Within r2SCAN+rVV10, Ta3CSe3 (No. 148) is found to have an unscreened free-carrier plasma energy ħω_p of 1.58 eV, a smallest principal Drude plasma energy ħω_p of 1.37 eV, a ħω of the lowest plasmon of 21.45 eV, a solar-weighted absorptance of an optically thick sample of 55 %, a luminous transmittance of a 10 nm thick film of 31 % and a width of the energy range where the principal components of Re ε differ in sign of 0.00 eV.
AuPd2Sb (No. 123) was studied in r2SCAN, where its unscreened free-carrier plasma energy ħω_p equals 5.55 eV, its smallest principal Drude plasma energy ħω_p equals 5.29 eV, its ħω of the lowest plasmon equals 13.01 eV, its LSPR quality factor −ε′/ε″ (λ = 633 nm) equals 0.40, its solar-weighted absorptance of an optically thick sample equals 36 % and its luminous transmittance of a 10 nm thick film equals 24 %.
Within r2SCAN, Al2IrHf6 (No. 189) is found to have an unscreened free-carrier plasma energy ħω_p of 3.76 eV, a smallest principal Drude plasma energy ħω_p of 2.19 eV, a ħω of the lowest plasmon of 16.40 eV, a solar-weighted absorptance of an optically thick sample of 45 %, a luminous transmittance of a 10 nm thick film of 25 % and a width of the energy range where the principal components of Re ε differ in sign of 0.00 eV.
Within r2SCAN, Ga4Mg5 (No. 12) is found to have an unscreened free-carrier plasma energy ħω_p of 5.81 eV, a smallest principal Drude plasma energy ħω_p of 4.71 eV, a ħω of the lowest plasmon of 12.84 eV, a LSPR quality factor −ε′/ε″ (λ = 633 nm) of 0.20, a solar-weighted absorptance of an optically thick sample of 29 % and a luminous transmittance of a 10 nm thick film of 12 %.
Cu3Mn (No. 139) was studied in r2SCAN, where its unscreened free-carrier plasma energy ħω_p equals 7.03 eV, its smallest principal Drude plasma energy ħω_p equals 6.98 eV, its ħω of the lowest plasmon equals 11.10 eV, its LSPR quality factor −ε′/ε″ (λ = 633 nm) equals 0.36, its solar-weighted absorptance of an optically thick sample equals 34 % and its luminous transmittance of a 10 nm thick film equals 36 %.